Simulation summary

Within r²SCAN+U+rVV10, Rb3NaNi2Cl9 (P-3m1, no. 164) is found to have a calculated energy gap E_g in the insulating spin channel of 2.30 eV.
Within r²SCAN+U, CrTiO4 (P21/c, no. 14) is found to have a calculated energy gap E_g in the insulating spin channel of 2.39 eV.
KMn8O16 (P-1, no. 2) was studied in r²SCAN+U, where its calculated energy gap E_g in the insulating spin channel equals 2.37 eV.
Na3LiU2S6 (C2/m, no. 12) was studied in r²SCAN, where its calculated energy gap E_g in the insulating spin channel equals 3.27 eV.
CuPtO4 (P21/c) was studied in r²SCAN, where its calculated energy gap E_g in the insulating spin channel equals 0.37 eV.
PuVBr6 (C2/m, no. 12) was studied in r²SCAN+U+rVV10, where its calculated energy gap E_g in the insulating spin channel equals 2.88 eV.
Rb3CrNp3Se8 (R-3m, no. 166) was studied in r²SCAN+rVV10, where its calculated energy gap E_g in the insulating spin channel equals 2.62 eV.
Within r²SCAN+U, Ni2MnPtO8 (P2/m) is found to have a calculated energy gap E_g in the insulating spin channel of 1.81 eV.
La3PtO7 (Cmcm, no. 63) was studied in r²SCAN, where its calculated energy gap E_g in the insulating spin channel equals 1.71 eV.
K3MnNp2Te6 (C2/m, no. 12) was studied in r²SCAN+rVV10, where its calculated energy gap E_g in the insulating spin channel equals 2.09 eV.